Calculated properties

NaAgGaBO4 (I-4, #82) | BLYP | mixing energy relative to Ag2GaBO4 and Na2GaBO4 in the I-4 structure: -8.837 meV atom⁻¹